Compound, Space group, Theory, CIE 1976 lightness, CIELAB a*, Colour coordinate b*, C*_ab
strontium palladium silicide Sr4Pd3Si, "Pmm2, #25", r2SCAN, 75, -4, 10, 11
Y6Mg5Zn intermetallic, "Cmmm, #65", r2SCAN, 78, 2, 0.00, 2
titanium tantalum gallium carbide Ti2TaGaC2, "P6_3/mmc, #194", r2SCAN, 77, 1, 5, 5
Pt5AuZn4 intermetallic, "P4/mmm, #123", r2SCAN, 81, 0.00, 6, 6